{"formula": "Tl2Sr(TeO3)2", "sg": "C2/m, No. 12", "xc": "r2SCAN+rVV10", "electron effective mass along the b axis [m_0]": 0.32, "effective mass of electrons along the crystallographic a axis [m_0]": 0.54, "electron effective mass perpendicular to the ab plane [m_0]": 1.0}
{"formula": "BaEuI4", "sg": "C2/c", "xc": "r2SCAN+rVV10", "splitting between the top valence band and the next same-spin band [eV]": 0.00, "ΔE to VB top of opposite spin [eV]": 2.41}
{"formula": "La4CoAg3", "sg": "P4/mmm", "xc": "r2SCAN with spin–orbit coupling", "orbital contribution to the Co magnetic moment with spins oriented along the c axis [Bohr magnetons]": 0.068, "Co orbital moment for magnetization along the a axis [Bohr magnetons]": 0.067}
{"formula": "SrMgAu2Ge2 (11-20)", "sg": "P-3m1, No. 164", "case": "8.9 Å slab", "xc": "r2SCAN+SOC", "surface energy γ [J/m^2]": 0.88}
{"formula": "ZnAlBS4", "sg": "I-4", "case": "at 600 K", "xc": "DFT (r2SCAN)", "median free path of the heat carriers [nm]": 89, "median phonon group velocity (heat-carrying modes) [km s⁻¹]": 3.5, "median heat-carrier lifetime [ps]": 24}
{"formula": "Ge2SeS", "sg": "P2_1/m, No. 11", "xc": "r2SCAN+rVV10 and r2SCAN", "Fröhlich electron-phonon coupling parameter for holes": 0.719, "E_bind of the hole polaron [meV]": 22, "hole-polaron mass m_pol [m_0]": 1.1, "mean longitudinal optical phonon energy [meV]": 31}
{"formula": "CdTe0.371S0.629", "sg": "F-43m, No. 216", "case": "random substitutional alloy", "xc": "r2SCAN+rVV10", "volume [Å³ per atom]": 28.2}
{"formula": "La2Zn5Al (211)", "sg": "Amm2, No. 38", "xc": "r2SCAN+rVV10", "surface energy γ [J/m^2]": 1.24}
{"formula": "TaMo2CrO6", "sg": "R3", "xc": "MS1", "remark": "doubtful: the run may have ended in a false, metastable or unconverged electronic or spin state", "net magnetic moment μ [μB per atom]": 0.05}
{"formula": "SrNiF4", "sg": "Cmc2_1, No. 36", "xc": "r2SCAN+U and HSE06", "highest infrared-active longitudinal optical mode frequency [1/cm]": 535}
{"formula": "ZrPdCu2", "sg": "Pmmn, No. 59", "xc": "DFT (r2SCAN)", "average interband ε₂ between 800 and 2500 nm": 29}
{"formula": "Nb3Se2", "sg": "I4/mmm", "xc": "rVV10", "lowest optical phonon frequency at Γ (imaginary shown as negative) [1/cm]": 59.52}
{"formula": "cubic RhSi (110)/cubic CdTe (110)", "xc": "r2SCAN+rVV10", "remark": "this method failed a lab check: work of separation", "work of separation (WoS) [J/m^2]": 0.93}
{"formula": "HfSn2O6", "sg": "P4_2/mnm, No. 136", "xc": "hybrid DFT (HSE06)", "volume [Å³ per atom]": 12.2}
{"formula": "CuNiCoF6", "sg": "C2/c, No. 15", "xc": "r2SCAN+U", "volume [Å³ per atom]": 11.2}
{"formula": "Ba3BAsS7", "sg": "Pnma", "case": "(001) surface, ending in half a plane of S over As, from the bulk band edges", "xc": "r2SCAN+rVV10", "E_vac − E_CBM [eV]": 4.10}